| crystal | space group | method | result |
|---|---|---|---|
| SrMg3In | P63/mmc | r²SCAN | unit cell volume (10 atoms) 310.5 Å³ |
| MnCaCsO₃ | Cmce, orthorhombic | PBE+U | unit cell volume (Z = 8) 831.8 Å³; volume per atom 17.33 Å³ |